Simulation summary

Crystal, Symmetry, Method, Result
C5Sn3, #160, PBEsol, unit cell volume (hexagonal axes) 328.9 Å³; number of formula units Z 3
chalcopyrite silver selenogallate, #122, r2SCAN, unit cell volume 397.7 Å³; number of atoms in the cell 16; volume per atom 24.86 Å³
WTiO4, Cmmm, PBE, unit cell volume 132.8 Å³; number of formula units Z 2
HfTa2N, #129, r2SCAN, unit cell volume 120.6 Å³; number of atoms in the cell 8
PdAu, Imma, EAM (force field), unit cell volume 253.4 Å³; number of formula units Z 8
Ba2Y2O5, #12, r2SCAN, unit cell volume 312.7 Å³; number of formula units Z 2
Ti2Pt2GeSi, #160, PBEsol, unit cell volume (hexagonal axes) 304.8 Å³; number of formula units Z 3; volume per atom 16.93 Å³
W6NiGa, #200, BEEF-vdW, unit cell volume 122.7 Å³; number of formula units Z 1; volume per atom 15.34 Å³